1. SnLi4H4 [I4/m]: SevenNet-l3i5 (machine-learned potential) (remark: doubtful: it relaxed to a cell whose proportions differ from the given one's by over 8%) cell volume 197.2 Å³, number of atoms in the cell 18, volume per atom 10.96 Å³
2. Au4HfMg3 [P4/mmm]: LDA unit cell volume (8 atoms) 137.3 Å³
3. Cs3ZnBr5 [I4/mcm]: LDA unit cell volume 1272 Å³, number of atoms in the cell 36, volume per atom 35.35 Å³
4. Na3LaBi2Se6 [C2/m]: r²SCAN+rVV10 conventional cell volume 646.6 Å³, number of atoms in the cell 24
5. ThCoCl6 [P2/c]: r²SCAN+U+rVV10 conventional cell volume 393.4 Å³, number of atoms in the cell 16, volume per atom 24.59 Å³
6. Ag2MgGeTe4 [I-4]: PET-MAD-S 1.6 (machine-learned potential) unit-cell volume 510.7 Å³, number of atoms in the cell 16
7. RuNb [Cmmm]: r²SCAN cell volume V 126.2 Å³, number of atoms in the cell 8
8. vanadium dioxide(R): r²SCAN unit-cell volume (6 atoms) 58.58 Å³
9. Cr3Si-type trimolybdenum silicide: r²SCAN cell volume V (8 atoms) 116.4 Å³
10. AlCo4Ge [P-6m2]: SevenNet-l3i5 (machine-learned potential) cell volume V 69.42 Å³, number of formula units Z 1
11. Au2W [P6/mmm]: optB86b-vdW unit cell volume (Z = 1) 50.12 Å³
12. Pb3Sn3C4Ge2 [Pmm2]: BEEF-vdW cell volume V (Z = 1) 269.8 Å³, volume per atom 22.48 Å³
13. Sc3YGe2C [I4mm]: r²SCAN unit cell volume (Z = 2) 278.5 Å³
14. Ga4Ag2Sc3 [C2/m]: r²SCAN+rVV10 unit cell volume (18 atoms) 323.9 Å³
15. Pd9Zr2Ge [P4/mmm]: r²SCAN unit-cell volume 187.1 Å³, number of atoms in the cell 12
16. ScFe4Si2 [Pnnm]: r²SCAN conventional cell volume (Z = 2) 184.2 Å³
17. CaBa5O6 [C2/m]: rigid-ion Morse (force field) conventional cell volume (Z = 2) 466.9 Å³
18. Mo [Im-3m]: LDA volume of the conventional unit cell 30.25 Å³, number of atoms in the cell 2
19. NiTa [Pm-3m]: SG4 cell volume 28.19 Å³, number of formula units Z 1
20. RhCa16Cs15I16Br32 [Cm]: r²SCAN0 unit cell volume (Z = 2) 6285 Å³
21. CaO2 (calcium peroxide) [Immm]: r²SCAN-L cell volume V (6 atoms) 76.43 Å³, volume per atom 12.74 Å³
22. Li2RbCsTe2 [P4mm]: SevenNet-l3i5 (machine-learned potential) unit cell volume 204.7 Å³, number of formula units Z 1, volume per atom 34.12 Å³
23. Al2TeS2 [Cc]: HSEsol volume of the unit cell (20 atoms) 490.2 Å³
24. Ag2ScGaSSe3 [P1]: HISS unit cell volume 203.1 Å³, number of atoms in the cell 8
25. TaHgS2 [Pmc21]: rev-vdW-DF2 unit-cell volume 175.3 Å³, number of formula units Z 2, volume per atom 21.91 Å³
26. Fe2TaP2 [P-3m1]: optPBE-vdW cell volume V (Z = 1) 67.47 Å³
27. CaFe2Al2 [I4/mmm]: r²SCAN cell volume (10 atoms) 182.6 Å³
28. Al2Ga2AsSb3 [P-4m2]: GGA-PBE conventional cell volume 229.6 Å³, number of formula units Z 1
29. Sr23SiO24 [Pm]: r²SCAN cell volume (48 atoms) 824.2 Å³, volume per atom 17.17 Å³
30. AlFeCo2 [Fm-3m]: EAM (force field) unit cell volume 194.5 Å³, number of atoms in the cell 16
31. BaSrTi2O6 [Amm2]: PBE+U (remark: doubtful) cell volume V 256.8 Å³, number of atoms in the cell 20, volume per atom 12.84 Å³
32. Si3C5 [P-43m]: GFN1-xTB (tight binding) unit cell volume (8 atoms) 77.22 Å³